Compound & Symmetry & Functional & Conduction-band effective mass along the lightest axis [m_0] & Largest principal electron effective mass [m_0] & m*_DOS (electrons) [m_0] & Effective density of states in the conduction band at 300 K [cm⁻³] & Hole effective mass mp* [m_0] & Smallest principal hole effective mass [m_0] \\
\hline
Ir3S8 & No. 148 & hybrid DFT (HSE06) & 0.66 & 14 & 2.0 & 7.3e+19 & 2.0 & 1.6 \\
AgCuHgSnS4 & No. 82 & HSE06+SOC & 0.12 & 0.13 & 0.11 & 9.6e+17 & 0.93 & 0.92 \\